| formula | space group | method | result |
|---|---|---|---|
| Fe₄SiO₅(PO₄)F | I4̄m2, No. 119 | r2SCAN+U | cell volume (32 atoms) 371.5 Å³ |
| Rb₂PbBr₂I₂ | I4/mmm, No. 139 | hybrid DFT (HSE06) | cell volume 654.8 Å³; number of formula units Z 2 |
| Y₃Zr₂N₄ | P3̄m1, No. 164 | DFT-PBEsol | cell volume (9 atoms) 133.5 Å³ |
| Sc3Pt | Cmcm | DFT (r2SCAN) | cell volume (Z = 4) 351.1 Å³ |
| In₃C₂F | P1, No. 1 | DFT (r2SCAN) | cell volume 1382 Å³; number of formula units Z 12 |
| Sr2CaWO6 | P21/c | rev-vdW-DF2 | cell volume 277.8 Å³; number of atoms in the cell 20; volume per atom 13.89 Å³ |
| SrY₃Bi₄ | Pm3̄m, No. 221 | DFT (r2SCAN) | cell volume (Z = 1) 265.0 Å³; volume per atom 33.13 Å³ |
| TiAg2Al | P4mm | DFT (r2SCAN) | cell volume (Z = 1) 66.18 Å³ |
| InNi₂Si₂ | I4/mmm, No. 139 | DFT-PBEsol | cell volume (10 atoms) 145.5 Å³ |
| Ge | Ia3̄, No. 206 | GFN1-xTB (tight binding) | cell volume 361.0 Å³; number of atoms in the cell 16; volume per atom 22.57 Å³ |
| L12 Pt3Sn | Pm-3m | WC | cell volume (Z = 1) 65.23 Å³ |
| NbRe3S4Se4 | P-6m2 | r2SCAN+D3(BJ) | cell volume (Z = 1) 235.0 Å³ |